At the HSE06 level, TiCa6O8 (No. 225) shows a clamped-ion dielectric permittivity ε(∞) of 3.35, a refractive index of 1.83, a double refraction of 0.000, an optical reflectivity at photon energies below E_g of 0.086 and an α_el of 21.9 Å³ per formula unit.